Na4NiF6 (R-3c) by r2SCAN+U → V_zz(Ni) 0.104 ×10²¹ V/m², η of the EFG at Ni 0.00, absolute value of the nuclear quadrupole coupling constant of nickel 0.408 MHz, highest-frequency Ni NQR line 0.204 MHz, V_zz(F) 4.92 ×10²¹ V/m², η of the EFG at F 0.21